## CaMg2Sb2 (P-3m1)
PBEsol, with HSE06's band energies results
acoustic phonon contribution to electron resistivity (to the nearest 5%): 15 %
τm (electrons): 24 fs
mobility of electrons along the most favourable axis, calculated with full matrix elements: 180 cm² V⁻¹ s⁻¹
absolute value of the Seebeck coefficient S at n = 10¹⁸ cm⁻³ (n-type, same model): 450 uV/K
n-type density-of-states effective mass from HSE06 bands: 0.98 mₑ
acoustic scattering fraction of the p-type resistivity ρac/ρ (nearest 5%): 0.00 %